Calculated properties

Task: estimate the vdW-DF-C09 result for CaMg5Se6 in C2/m, no. 12.
Answer: cell volume V (Z = 2) 514.4 Å³ and volume per atom 21.44 Å³

Q: What does r2SCAN give for NbAs (niobium arsenide) in I4_1md, no. 109?
A: The unit cell volume is 140.6 Å³ and the number of formula units Z is 4.

Task: estimate the r²SCAN+rVV10 result for Cs2HgI4 (cesium tetraiodomercurate) in Pnma, no. 62.
Answer: unit cell volume (Z = 4) 1339 Å³

Q: What does HSEsol give for La3Mg4Y in P4/mmm, no. 123?
A: The conventional cell volume is 237.9 Å³, the number of formula units Z is 1 and the volume per atom is 29.74 Å³.

Task: estimate the PET-MAD-S 1.6 (machine-learned potential) result for ordered AlAs0.5Sb0.5 in P4/mmm, no. 123.
Answer: conventional cell volume 84.10 Å³, number of atoms in the cell 4 and volume per atom 21.02 Å³

Task: estimate the r²SCAN+rVV10 result for Ni3Sn-type lanthanum trialuminide in P6_3/mmc, no. 194.
Answer: cell volume (8 atoms) 177.8 Å³

Q: What does r²SCAN+rVV10 give for YAu2 in I4/mmm, no. 139?
A: The unit cell volume (Z = 2) is 123.7 Å³.

Task: estimate the BLYP result for CsKOsO4 in I-4.
Answer: volume of the unit cell (14 atoms) 385.0 Å³ and volume per atom 27.50 Å³

Q: What does r2SCAN give for NbMnCo in Imma, no. 74?
A: The volume of the conventional unit cell is 160.2 Å³, the number of atoms in the cell is 12 and the volume per atom is 13.35 Å³.

Task: estimate the r2SCAN result for Mn2Ni3Si3 in Pm, no. 6.
Answer: unit cell volume (Z = 3) 287.0 Å³ and volume per atom 11.96 Å³

Q: What does r²SCAN+rVV10 give for K9Hg5TlTe5 in I-4, no. 82?
A: The unit cell volume (Z = 2) is 1364 Å³ and the volume per atom is 34.09 Å³.

Q: What does PBEsol give for Sc2Ni2Ga in Immm?
A: The volume of the conventional unit cell (Z = 2) is 154.4 Å³.

Task: estimate the r2SCAN result for CaSc4O6 in Cmcm, no. 63.
Answer: volume of the conventional unit cell (Z = 4) 510.4 Å³

Task: estimate the r²SCAN+U result for NaMnO2 (sodium manganese dioxide) in Pmmn, no. 59.
Answer: volume of the unit cell (8 atoms) 86.24 Å³

Task: estimate the PBEsol result for ordered In0.25Al0.5Ga0.25As0.25P0.25Sb0.5 in Cm, no. 8.
Answer: unit cell volume 421.2 Å³, number of atoms in the cell 16 and volume per atom 26.32 Å³

Task: estimate the PBEsol result for B7N5P2 in R3m, no. 160.
Answer: volume of the conventional unit cell (hexagonal axes) 307.9 Å³ and number of atoms in the cell 42

Task: estimate the r²SCAN+rVV10 result for PbRe2O6 in R-3m.
Answer: conventional cell volume (hexagonal axes, 81 atoms) 1041 Å³

Q: What does revPBE give for cubic perovskite CsCaCl3 in Pm-3m?
A: The conventional cell volume is 173.1 Å³, the number of formula units Z is 1 and the volume per atom is 34.62 Å³.

Task: estimate the LDA result for Cs2K2ZnP2 in R-3m, no. 166.
Answer: conventional cell volume (hexagonal axes, Z = 3) 731.4 Å³

Q: What does HSEsol give for Ag8Mg15HgGa8Te32 in I-4?
A: The cell volume is 4024 Å³, the number of formula units Z is 2 and the volume per atom is 31.44 Å³.

Task: estimate the PBEsol result for RhCu4 in C2/m, no. 12.
Answer: cell volume 119.2 Å³ and number of atoms in the cell 10

Task: estimate the PBE result for U3B16 in Amm2, no. 38.
Answer: volume of the conventional unit cell 388.0 Å³ and number of formula units Z 2

Q: What does r2SCAN give for ordered Sn0.5Ge0.5Te in Cm, no. 8?
A: The unit-cell volume (8 atoms) is 241.7 Å³.

Q: What does OFR2 give for cementite (iron carbide) in Pnma, no. 62?
A: The conventional cell volume (Z = 4) is 148.6 Å³ and the volume per atom is 9.290 Å³.